DFT results

Calculations on BiSeTe (space group C2/m, #12) with r2SCAN+rVV10 yield a cell volume per atom of 31.1 A^3/atom. Calculations on O$_4$Sc$_2$Zn spinel with BLYP yield a cell volume per atom of 12.6 A^3/atom.